Q: What does r2SCAN give for Hf$_6$RuBi$_2$ [P$\bar{6}$2m]?
A: The unit cell volume (9 atoms) is 195.6 Å³.

Q: What does LDA give for La$_2$MgO$_2$ [I4/mmm]?
A: The unit cell volume (Z = 2) is 226.9 Å³.